We ran DFT (r2SCAN) on trigonal C$_3$Ta$_4$Ti$_2$ (P31m) and found that its unit cell volume (9 atoms) is 121.8 Å³ and its volume per atom is 13.54 Å³.